Within r²SCAN, Sc₄NiCu₂Al (R-3m, No. 166) is found to have a (ρλ)_max (worst transport axis) of 14.2 ×10⁻¹⁶ Ω m². Within r²SCAN, BaMg4Si2 (Cmmm) is found to have a (ρλ)_max (worst transport axis) of 29.6 ×10⁻¹⁶ Ω m². LaZn2Al4 (Cmmm) was studied in r²SCAN, where its (ρλ)_max (worst transport axis) equals 20.2 ×10⁻¹⁶ Ω m². Within r2SCAN+U, Ba₃Fe₂AlO₉ (P-3m1, No. 164) is found to have a (ρλ)_max (worst transport axis) of 35.8 ×10⁻¹⁶ Ω m² and a spin polarization of the current of -10 %. Pd₆BAs₂ (P2₁/c, No. 14) was studied in r²SCAN, where its (ρλ)_max (worst transport axis) equals 23.5 ×10⁻¹⁶ Ω m². Within r²SCAN, Mg₃Zn₃Al₈ (Immm, No. 71) is found to have a (ρλ)_max (worst transport axis) of 14.9 ×10⁻¹⁶ Ω m². Within r²SCAN, BaPd₂InGe (P4/nmm, No. 129) is found to have a (ρλ)_max (worst transport axis) of 25.3 ×10⁻¹⁶ Ω m². Within r²SCAN, Mg₂TcGa₃ (R-3m, No. 166) is found to have a (ρλ)_max (worst transport axis) of 23.4 ×10⁻¹⁶ Ω m² and a spin polarization of the current of -13 %. Within r²SCAN, Ti₄PS₅ (C2/m, No. 12) is found to have a (ρλ)_max (worst transport axis) of 46.4 ×10⁻¹⁶ Ω m². Within r²SCAN, TiCuGaGe (P4/nmm, No. 129) is found to have a (ρλ)_max (worst transport axis) of 12.4 ×10⁻¹⁶ Ω m². Within r²SCAN, BaSrRuO₄ (I4mm, No. 107) is found to have a (ρλ)_max (worst transport axis) of 483 ×10⁻¹⁶ Ω m² and a spin polarization of the current of -95 %. Sr₅Ga₂Ge (I4/mcm, No. 140) was studied in r²SCAN, where its (ρλ)_max (worst transport axis) equals 119 ×10⁻¹⁶ Ω m² and its spin polarization of the current equals 14 %. Sc₂Se (P6₃/mmc, No. 194) was studied in r²SCAN, where its (ρλ)_max (worst transport axis) equals 35.3 ×10⁻¹⁶ Ω m² and its spin polarization of the current equals -12 %. V₅Cr₄Ru (P4/mmm, No. 123) was studied in r²SCAN, where its (ρλ)_max (worst transport axis) equals 16.2 ×10⁻¹⁶ Ω m² and its spin polarization of the current equals -26 %. MgTi4S8 (R-3m) was studied in r²SCAN, where its (ρλ)_max (worst transport axis) equals 38.9 ×10⁻¹⁶ Ω m² and its spin polarization of the current equals 31 %. DyCuSn (P6₃/mmc, No. 194) was studied in r²SCAN, where its (ρλ)_max (worst transport axis) equals 45.1 ×10⁻¹⁶ Ω m². CaPd₄SnP₂ (P4/mmm, No. 123) was studied in r²SCAN, where its (ρλ)_max (worst transport axis) equals 20.5 ×10⁻¹⁶ Ω m². Pd₃IrSe₈ (R-3m, No. 166) was studied in r2SCAN+rVV10, where its (ρλ)_max (worst transport axis) equals 68.9 ×10⁻¹⁶ Ω m². Within r²SCAN, Sr3In8Al3 (Immm) is found to have a (ρλ)_max (worst transport axis) of 28.0 ×10⁻¹⁶ Ω m². Ti₂TaCu (P4/mmm, No. 123) was studied in r²SCAN, where its (ρλ)_max (worst transport axis) equals 15.4 ×10⁻¹⁶ Ω m². La4Rh4Ge3 (C2/c) was studied in r²SCAN, where its (ρλ)_max (worst transport axis) equals 46.4 ×10⁻¹⁶ Ω m². Within r²SCAN, CaTiPt2Al (I-4m2) is found to have a (ρλ)_max (worst transport axis) of 23.9 ×10⁻¹⁶ Ω m². Ir₃AuZn₄ (I4/mmm, No. 139) was studied in r²SCAN, where its (ρλ)_max (worst transport axis) equals 12.2 ×10⁻¹⁶ Ω m². YbPb (P4/mmm, No. 123) was studied in r²SCAN, where its (ρλ)_max (worst transport axis) equals 26.4 ×10⁻¹⁶ Ω m².